Calculated properties

| Compound | Symmetry | Functional | Result |
|---|---|---|---|
| monoclinic Pb2Zn2STe3 | Pm | PET-OMat-S (machine-learned potential) | cell volume V 248.1 Å³; number of formula units Z 1 |
| rhombohedral Pb5SeTe4 | R-3m | GFN1-xTB (tight binding) | cell volume V (hexagonal axes, 30 atoms) 877.6 Å³ |
| orthorhombic Ir3Pd3Ge2Si | Amm2 | OFR2 | cell volume V 262.2 Å³; number of atoms in the cell 18 |
| Ta6Al7 | R-3m | r2SCAN meta-GGA | cell volume V (hexagonal axes, Z = 3) 626.3 Å³; volume per atom 16.06 Å³ |